Computed values

| formula | space group | functional | result |
|---|---|---|---|
| orthorhombic LaAg2Si2 | Fmmm, #69 | r2SCAN+rVV10 | volume of the conventional unit cell (Z = 4) 390.7 Å³; volume per atom 19.54 Å³ |
| orthorhombic Ba2BiNbO6 | Amm2, #38 | MACE-MPA-0 (machine-learned potential) | volume of the conventional unit cell 345.9 Å³; number of atoms in the cell 20 |
| orthorhombic Hf8RuTe6 | Pmmn, #59 | DFT (r2SCAN) | volume of the conventional unit cell 759.3 Å³; number of atoms in the cell 30; volume per atom 25.31 Å³ |
| rhombohedral ordered HgS0.5Te0.5 | R3m, #160 | DFT (r2SCAN) | volume of the conventional unit cell (hexagonal axes) 367.9 Å³; number of atoms in the cell 12 |
| cubic Mg3V4Ru8Ge | Pm-3m, #221 | DFT (PBEsol) | volume of the conventional unit cell (Z = 1) 215.5 Å³ |
| tetragonal Ti4TaAg3 | P4/mmm, #123 | SG4 | volume of the conventional unit cell (Z = 1) 133.4 Å³; volume per atom 16.67 Å³ |
| monoclinic TlCu2F4 | C2/c, #15 | DFT (r2SCAN) | volume of the conventional unit cell (28 atoms) 418.3 Å³ |
| orthorhombic BaZn2O3 | Immm, #71 | optB88-vdW | volume of the conventional unit cell 163.0 Å³; number of atoms in the cell 12 |
| Na3InI3Cl3 | P1 | DFT (PBEsol) | volume of the conventional unit cell (Z = 1) 306.8 Å³; volume per atom 30.68 Å³ |
| orthorhombic CsLaCuF6 | Imma, #74 | r2SCAN+U | volume of the conventional unit cell 632.2 Å³; number of formula units Z 4; volume per atom 17.56 Å³ |
| monoclinic CaCdSn3O8 | Cm, #8 | DFT (r2SCAN) | volume of the conventional unit cell 355.9 Å³; number of formula units Z 2 |
| orthorhombic HfO2 | Pbca, #61 | DFT (PBEsol) | volume of the conventional unit cell (24 atoms) 275.7 Å³ |
| rhombohedral Sr2AuN | R-3m, #166 | DFT (r2SCAN) | volume of the conventional unit cell (hexagonal axes, Z = 3) 290.5 Å³ |
| MnPdF5 | C2/c | r2SCAN+U | volume of the conventional unit cell 370.4 Å³; number of formula units Z 4; volume per atom 13.23 Å³ |
| tetragonal ScMg2H6 | I4/mmm, #139 | DFT (PBE) | volume of the conventional unit cell 161.6 Å³; number of atoms in the cell 18 |
| hexagonal Pd2Ge | P-62m, #189 | hybrid DFT (HSE06) | volume of the conventional unit cell 134.1 Å³; number of atoms in the cell 9 |
| trigonal Ag2Ga3 | P-3m1, #164 | DFT (r2SCAN) | volume of the conventional unit cell (5 atoms) 93.45 Å³; volume per atom 18.69 Å³ |
| tetragonal CdSnSe2 | P4mm, #99 | DFT-LDA | volume of the conventional unit cell 99.85 Å³; number of atoms in the cell 4 |
| LiNbO3-type ZnSnO3 | R3c, #161 | DFT (PBE) | volume of the conventional unit cell (hexagonal axes) 350.6 Å³; number of formula units Z 6 |
| triclinic CsCuS6 | P-1, #2 | rev-vdW-DF2 | volume of the conventional unit cell (32 atoms) 798.7 Å³; volume per atom 24.96 Å³ |
| trigonal Zr3Cu5Al3 | P3m1, #156 | DFT (r2SCAN) | volume of the conventional unit cell (11 atoms) 174.0 Å³ |
| In2AlN3 | Pm | hybrid DFT (HSE06) | volume of the conventional unit cell (12 atoms) 163.2 Å³; volume per atom 13.60 Å³ |
| Mg2NH | Pmmn | DFT (r2SCAN) | volume of the conventional unit cell 88.64 Å³; number of atoms in the cell 8 |
| Cd2SeTe | P3m1 | PET-MAD-S 1.6+D3(BJ) (machine-learned potential) | volume of the conventional unit cell 125.7 Å³; number of formula units Z 1 |